First-principles data

When Ge2H4O2SSe (Pc) (at 1 GPa) is calculated with RS-DDH, the calculated energy band gap is 3.93 eV.

We ran hybrid DFT (HSE06) on NbS (P63/mmc) (started as wurtzite) and found that its calculated energy band gap is 0.00 eV.

When Ga2AlSbTe3 (Cm) (on the lattice of Ga2AlAsTe3) is calculated with DFT (r2SCAN), the calculated energy band gap is 0.49 eV.

When alpha-CdSO4 is calculated with DFT (r2SCAN), the calculated energy band gap is 3.99 eV.